According to HSE06, the (001) ScAu2Si surface (space group Cmcm, #63) (3.5 Å film) has an electronic density of states near the Fermi level (within about 0.2 eV) of 0.637 states/eV per atom. According to rSCAN, B2 CoAl (space group Pm-3m, #221) has an electronic density of states near the Fermi level (within about 0.2 eV) of 0.407 states/eV per atom and a ⟨vF⟩ of 3.105 10⁵ m/s. According to HSE06+D3(BJ), Sn3SSe3Te2 (space group P3m1, #156) has an electronic density of states near the Fermi level (within about 0.2 eV) of 0.087 states/eV per atom. At the PBEsol level, In2Ga2NSb3 (space group P3m1, #156) (+3.6% shear strain between [11-20] and [0001]) shows an electronic density of states near the Fermi level (within about 0.2 eV) of 0.196 states/eV per atom, a strain-induced change in total energy of 2.146 meV per atom and a shear stress of 0.734 GPa. At the PBEsol level, RuAgP (space group F-43m) shows an electronic density of states near the Fermi level (within about 0.2 eV) of 0.529 states/eV per atom, a ⟨vF⟩ of 5.676 10⁵ m/s, an isotropic shear modulus μ (Hill approximation) of 47.35 GPa, a Hill-averaged Young's modulus of 130.9 GPa, an elastic stiffness c11 of 266.6 GPa and an elastic stiffness c12 of 145.5 GPa. At the BEEF-vdW level, Sc3Ir2In3 (space group P-62m, #189) shows an electronic density of states near the Fermi level (within about 0.2 eV) of 0.718 states/eV per atom. According to MS-B86bl, Ti2MoC (space group C2/m, #12) (on the lattice of Ti2NbC) has an electronic density of states near the Fermi level (within about 0.2 eV) of 0.991 states/eV per atom and a ⟨vF⟩ of 2.789 10⁵ m/s. According to LDA, TiNiAl4 (space group Amm2, #38) has an electronic density of states near the Fermi level (within about 0.2 eV) of 0.539 states/eV per atom. At the PBEsol level, CaCo2Si2 (space group I4/mmm) (on the lattice of CaAg2Si2) shows an electronic density of states near the Fermi level (within about 0.2 eV) of 0.623 states/eV per atom, a spin polarization around the Fermi energy of 8.86 %, a largest atomic spin magnetic moment of 0.514 μ_B, a direction-averaged ωp of 4.182 eV, an intraband plasma energy for polarisation parallel to the basal plane of 4.375 eV and a free-carrier plasma energy in the c direction of 3.768 eV. According to PBEsol, a (11-20)-cut slab of Au2InSn (about 8 Å thick (on the ordered crystal's own axes), with Bi for the outermost In) has an electronic density of states near the Fermi level (within about 0.2 eV) of 0.432 states/eV per atom. At the PBEsol level, HfCu2 (space group P6/mmm, #191) (+1.5% biaxial strain in the (0001) plane) shows an electronic density of states near the Fermi level (within about 0.2 eV) of 0.531 states/eV per atom, a ⟨vF⟩ of 4.479 10⁵ m/s and a mean in-plane stress (negative in compression) of 3.295 GPa. At the optB88-vdW level, MgTi2Ir (space group Fm-3m) shows an electronic density of states near the Fermi level (within about 0.2 eV) of 1.107 states/eV per atom and a ⟨vF⟩ of 2.039 10⁵ m/s. At the vdW-DF-C09 level, Ag3CuSe2 (space group R32) (-1.5% biaxial strain in the (11-20) plane) shows an electronic density of states near the Fermi level (within about 0.2 eV) of 0.056 states/eV per atom, a strain-induced change in total energy of 1.933 meV per atom and a mean in-plane stress (negative in compression) of -1.032 GPa. At the LDA level, MoNi5Al4 (space group P4/mmm, #123) (+1.5% biaxial strain in the (001) plane) shows an electronic density of states near the Fermi level (within about 0.2 eV) of 0.625 states/eV per atom. At the r2SCAN+D3(BJ) level, 1T-VS2 (space group P-3m1) (-1.5% biaxial strain in the (10-10) plane, other dimensions held) shows an electronic density of states near the Fermi level (within about 0.2 eV) of 0.697 states/eV per atom, a ⟨vF⟩ of 3.284 10⁵ m/s, a strain-induced change in total energy of 3.518 meV per atom and a mean in-plane stress (negative in compression) of -2.268 GPa. According to LDA, Cd2GeSiAs4 (space group I-42m, #121) (on the lattice of Cd2SnSiAs4) has an electronic density of states near the Fermi level (within about 0.2 eV) of 0.261 states/eV per atom. At the r2SCAN level, BaAu2Al2 (space group P4/nmm, #129) (at 0.5 GPa) shows an electronic density of states near the Fermi level (within about 0.2 eV) of 0.572 states/eV per atom. According to PBEsol, the (100) MgPt5Pd2 surface (space group I4/mmm, #139) (3.9 Å film) (remark: doubtful) has an electronic density of states near the Fermi level (within about 0.2 eV) of 1.327 states/eV per atom. According to MS0, ScZr3Al2 (space group P-4m2) has an electronic density of states near the Fermi level (within about 0.2 eV) of 0.712 states/eV per atom. According to LDA, the (110) MoCr surface (space group Pm-3m, #221) (12.7 Å film) has an electronic density of states near the Fermi level (within about 0.2 eV) of 0.904 states/eV per atom. At the r2SCAN level, ScNiPdIn (space group F-43m, #216) shows an electronic density of states near the Fermi level (within about 0.2 eV) of 0.537 states/eV per atom and a ⟨vF⟩ of 5.792 10⁵ m/s. At the TM level, TiMoSi2 (space group Pmn21, #31) (remark: doubtful: the average over energy may be far from the value at the Fermi level itself, and can even change the other way) shows an electronic density of states near the Fermi level (within about 0.2 eV) of 0.499 states/eV per atom. At the TM level, TiZrTa2Si2 (space group I4mm, #107) shows an electronic density of states near the Fermi level (within about 0.2 eV) of 0.493 states/eV per atom. According to HSE06, Ag3Cu3Sn2 (space group Pmmm, #47) has an electronic density of states near the Fermi level (within about 0.2 eV) of 0.225 states/eV per atom.